Simulation summary

MACE-MPA-0 (machine-learned potential) predicts that CsMoO₃ in Pm3̄m has a unit cell volume (5 atoms) of 70.81 Å³.
r2SCAN predicts that Ir₂Si in Fm3̄m has a cell volume V (Z = 4) of 176.5 Å³.
r2SCAN+D3 predicts that La₂RhBr₂ in R3̄m has a volume of the unit cell (hexagonal axes, Z = 3) of 464.4 Å³.
r2SCAN gives Mg₂Hf₂Zn₃Cd in Fmmm a unit cell volume of 581.6 Å³, a number of atoms in the cell of 32 and a volume per atom of 18.18 Å³.
PET-OMat-S (machine-learned potential) predicts that TaMo₂Si₃C₆ in P3m1 has a unit cell volume of 142.7 Å³ and a number of formula units Z of 1.
RPBE gives Sb (antimony) in Pm3̄m a cell volume of 30.86 Å³, a number of atoms in the cell of 1 and a volume per atom of 30.86 Å³.
SevenNet-0 (machine-learned potential) predicts that La₂ZnSi in P4/mmm has a cell volume (Z = 1) of 103.7 Å³.
SevenNet-0 (machine-learned potential) gives KInOSe in Pmm2 a cell volume (Z = 1) of 108.2 Å³.
r2SCAN predicts that SrCa₃Se₄ in Imma has a conventional cell volume of 879.5 Å³, a number of atoms in the cell of 32 and a volume per atom of 27.48 Å³.
r2SCAN gives Pd₃Ge₂ in Cmcm a volume of the conventional unit cell (Z = 4) of 316.4 Å³.
PBEsol gives Sc₄PtAuAg₆ in I4mm a conventional cell volume (Z = 2) of 427.0 Å³.
vdW-DF-cx predicts that LaRhSi in P4/nmm (remark: doubtful: it relaxed to a cell whose proportions differ from the given one's by over 8%) has a cell volume V (Z = 2) of 123.9 Å³ and a volume per atom of 20.64 Å³.
WC gives Ga₃AlSb₂PN in Pm a unit cell volume (Z = 1) of 168.5 Å³.
r2SCAN gives SrAuIn3 in I4mm a unit cell volume (10 atoms) of 264.3 Å³ and a volume per atom of 26.43 Å³.
r2SCAN gives ScAl₃N₄ in P4̄3m a unit-cell volume of 91.07 Å³ and a number of atoms in the cell of 8.
PBEsol predicts that Ga3In2 in R-3m has a unit cell volume (hexagonal axes, 15 atoms) of 328.5 Å³.